| Compound | Space group | Theory | Frohlich binding (hole) [meV] | Frohlich binding (electron) [meV] |
|---|---|---|---|---|
| calcite-type AlBO$_{3}$ | R$\bar{3}$c | DFT-r2SCAN | 349 | 258 |